First-principles data

Formula, Method, Remark, Work of separation [J/m²]
Cu₂HgSiSe₄ (010) (Pmn2₁) covered by CuTe (001) (Pmmn), r²SCAN+rVV10, this method failed a lab check: work of separation, 0.31